| Compound | Symmetry | Theory | Result |
|---|---|---|---|
| Ti2MnRh2AuAl2 | P-4m2, No. 115 | DFT (r2SCAN) | unit cell volume 113.3 Å³; number of formula units Z 1 |
| La5Sb4As | Immm, No. 71 | DFT (r2SCAN) | volume of the conventional unit cell 683.2 Å³; number of formula units Z 2 |